Simulation summary

NiPt2O6 (P-31m), (10-11) slab, O termination above O and Pt; r²SCAN; isotropic part of the surface stress tensor (positive for tension) 2.2 N/m
HoNiAl2 (Cmcm), (010) slab, Ho termination above 2 Al; r²SCAN; isotropic part of the surface stress tensor (positive for tension) 0.3 N/m
Sc2CuAu3 (P4mm), (100) slab, a half-occupied layer of ScAu2 termination above ScCuAu; r²SCAN; isotropic part of the surface stress tensor (positive for tension) 1.0 N/m
CaPtCuSi2 (I-4m2), (001) slab, a half-occupied layer of Ca termination above Si; r²SCAN; isotropic part of the surface stress tensor (positive for tension) 0.1 N/m
Nb2Pd3S8 (Pbam), (010) surface, ending in S over Pd and S; r²SCAN; isotropic part of the surface stress tensor (positive for tension) 0.1 N/m
DyCrO4 (I41/amd), (100) surface, ending in O over DyCrO2; r²SCAN; isotropic part of the surface stress tensor (positive for tension) 1.4 N/m
KScO2 (R-3m), (0001) slab, a half-occupied layer of K termination above O; r²SCAN (remark: The ionisation energy lies outside the usual range, so it may be wrong; The electron affinity lies outside the usual range, so it may be wrong); isotropic part of the surface stress tensor (positive for tension) 0.3 N/m
cubic Laves phase ScIr2, (100) slab, a half-occupied layer of Ir termination above Sc; r²SCAN; isotropic part of the surface stress tensor (positive for tension) 2.3 N/m
BaAu2S2 (I41/amd), (103) slab, a half-occupied layer of Au termination above S; r²SCAN+rVV10; isotropic part of the surface stress tensor (positive for tension) 0.4 N/m
Nb2RhPt (I4/mmm), (101) surface, ending in half a plane of Rh over Nb; r²SCAN; isotropic part of the surface stress tensor (positive for tension) 1.5 N/m
Zr2S (Pnnm), (010) slab, S (out of ZrS) termination above a half-occupied layer of Zr, Zr (out of ZrS), S, Zr, Zr2S, Zr, Zr, Zr2S, Zr, S, ZrS, 2 Zr, ZrS and S; r²SCAN; isotropic part of the surface stress tensor (positive for tension) 1.1 N/m
C8H16CoO12 (P-1), (001) slab, H termination above H and O; r²SCAN+U+rVV10; isotropic part of the surface stress tensor (positive for tension) 0.0 N/m
Ag2GeS3 (Cc), (010) slab, S termination above GeS; r²SCAN; isotropic part of the surface stress tensor (positive for tension) 0.7 N/m
LaTe2 (P4/nmm), (100) surface, ending in half a plane of LaTe2 over LaTe2; r²SCAN+rVV10; isotropic part of the surface stress tensor (positive for tension) 0.5 N/m
BaSc2Bi2S (P4/mmm), (100) slab, a half-occupied layer of BaScS termination above ScBi2; r²SCAN+rVV10; isotropic part of the surface stress tensor (positive for tension) 0.6 N/m
gamma-trititanium pentaoxide (C2/c), (001) slab, a half-occupied layer of Ti termination above O, O, Ti and O; r²SCAN; isotropic part of the surface stress tensor (positive for tension) 0.2 N/m
LaRh2Si2N (I4/mmm), (101) surface, ending in half a plane of La over Rh; r²SCAN; isotropic part of the surface stress tensor (positive for tension) 0.6 N/m
Hf2CuSb3 (P-4m2), (001) slab, Sb termination above Hf; r²SCAN; isotropic part of the surface stress tensor (positive for tension) 0.9 N/m
Cu5Sn2S7 (C2), (001) surface, ending in half a plane of Cu over S; r²SCAN; isotropic part of the surface stress tensor (positive for tension) -0.2 N/m
C8H6Br2CdN4 (Cmcm), (011) slab, 2 H termination above 4 H; r²SCAN+rVV10; isotropic part of the surface stress tensor (positive for tension) 0.2 N/m
cubic perovskite CsYbF3 (Pm-3m), (110) slab, a half-occupied layer of F termination above CsYbF; r²SCAN; isotropic part of the surface stress tensor (positive for tension) 0.4 N/m
K3SmAs2S8 (C2/c), (11-1) slab, K termination above a half-occupied layer of K and 3 S; r²SCAN+rVV10 (remark: 4f levels left out); isotropic part of the surface stress tensor (positive for tension) 0.1 N/m
MgSnF4 (P-1), (111) slab, SnF termination above F; r²SCAN; isotropic part of the surface stress tensor (positive for tension) 0.5 N/m
KEuPdO3 (C2/m), (100) slab, O termination above EuO; r²SCAN; isotropic part of the surface stress tensor (positive for tension) 1.3 N/m